{"formula": "Cd2AsI", "sg": "P3m1, No. 156", "case": "two-dimensional structure, 3 layers", "xc": "PET-OMAD-S+D3(BJ) (machine-learned potential)", "cleavage energy [J/m2]": 0.39}
{"formula": "2H-tin disulfide", "sg": "P-3m1, No. 164", "case": "two-dimensional structure, 4 layers", "xc": "PBE+D3(BJ)", "cleavage energy [J/m2]": 0.33}
{"formula": "PbSn3O4", "sg": "Amm2, No. 38", "case": "two-dimensional structure, 1 layer", "xc": "PET-OMat-S+D3(BJ) (machine-learned potential)", "cleavage energy [J/m2]": 0.50}
{"formula": "α-tin monoxide", "case": "two-dimensional structure, 3 layers", "xc": "DFT (LDA)", "cleavage energy [J/m2]": 0.51}